Calculated properties

compound  space group  theory  result
MgFeCr4O8  F-43m  spin-polarised G0W0@HSE06 (with PBEsol+U's spin-orbit coupling added)  exchange splitting of the conduction band minimum from G0W0 on top of HSE06 including spin-orbit coupling 0.23 eV; Eg (HSE06+G0W0+SOC) 3.28 eV; separation between the CBM and the lowest empty d state in spin-orbit-corrected one-shot GW starting from HSE06 0.00 eV
FeV(BO3)2  P312  spin-polarised G0W0@HSE06 (with r2SCAN+U's spin-orbit coupling added)  exchange splitting of the conduction band minimum from G0W0 on top of HSE06 including spin-orbit coupling 1.69 eV; Eg (HSE06+G0W0+SOC) 3.28 eV; separation between the CBM and the lowest empty d state in spin-orbit-corrected one-shot GW starting from HSE06 0.00 eV
ScMoO2  C2/c  spin-polarised G0W0@HSE06 (with r2SCAN+U's spin-orbit coupling added)  exchange splitting of the conduction band minimum from G0W0 on top of HSE06 including spin-orbit coupling 0.00 eV; separation between the CBM and the lowest empty d state in spin-orbit-corrected one-shot GW starting from HSE06 1.06 eV